Calculated properties

Calculations on HgMo$_{2}$Te$_{4}$ (space group R$\bar{3}$m) with HSE06+D3 yield a net moment of 0.00 μB/atom.